Simulation summary

At the r2SCAN and HSE06 level, Gd4Sr3O9 (space group R3) shows a highest polar longitudinal frequency of 640 cm-1.
According to r2SCAN and HSE06, AlAg7F12 (space group P-1) has a highest polar longitudinal frequency of 598 cm-1.
At the r2SCAN+U+rVV10 and HSE06 level, titanium dibromide (space group P-3m1) shows a highest polar longitudinal frequency of 257 cm-1.
At the r2SCAN and r2SCAN+rVV10 level, silicon monotelluride (space group Cmc21) shows a highest polar longitudinal frequency of 510 cm-1.
At the r2SCAN+U and HSE06 level, GaFeTeO6 (space group P-31c) shows a highest polar longitudinal frequency of 755 cm-1.
According to r2SCAN meta-GGA, half-Heusler yttrium platinum antimonide has a highest polar longitudinal frequency of 187 cm-1.